First-principles data

Calculations on Pt₅ZnTe [P4/mmm, #123] with r2SCAN yield a mean Bader charge on platinum atoms of -0.29 e, a mean Bader charge on zinc atoms of 0.83 e and a mean Bader charge on tellurium atoms of 0.62 e.

With r2SCAN, we obtain for LaGdNi4In2 [Pmm2] a mean Bader charge on lanthanum atoms of 1.29 e, a mean Bader charge on gadolinium atoms of 1.45 e, a mean Bader charge on nickel atoms of -0.49 e and a mean Bader charge on indium atoms of -0.38 e.

Calculations on HfFeH₃ [Cmcm, #63] with r2SCAN yield a mean Bader charge on hafnium atoms of 1.90 e, a mean Bader charge on iron atoms of -0.25 e and a mean Bader charge on hydrogen atoms of -0.55 e.

With r2SCAN, we obtain for YTi₂Co₉ [R3̄m, #166] a mean Bader charge on yttrium atoms of 1.62 e, a mean Bader charge on titanium atoms of 1.35 e and a mean Bader charge on cobalt atoms of -0.48 e.

Calculations on ZrTi₂NiPd₃As₄ [Pm, #6] with r2SCAN yield a mean Bader charge on zirconium atoms of 1.64 e, a mean Bader charge on titanium atoms of 1.47 e, a mean Bader charge on nickel atoms of -0.04 e, a mean Bader charge on palladium atoms of -0.49 e and a mean Bader charge on arsenic atoms of -0.76 e.

Calculations on Sc₄Ir₂Zn [R3̄m, #166] with r2SCAN yield a mean Bader charge on scandium atoms of 1.52 e, a mean Bader charge on iridium atoms of -2.70 e and a mean Bader charge on zinc atoms of -0.68 e.

Calculations on Ba₅PdAg₂O [Cmc2₁, #36] with r2SCAN yield a mean Bader charge on barium atoms of 1.15 e, a mean Bader charge on palladium atoms of -1.56 e, a mean Bader charge on silver atoms of -1.36 e and a mean Bader charge on oxygen atoms of -1.46 e.

With r2SCAN, we obtain for Sr₄AuN [I4₁/a, #88] a mean Bader charge on strontium atoms of 1.15 e, a mean Bader charge on gold atoms of -2.47 e and a mean Bader charge on nitrogen atoms of -2.13 e.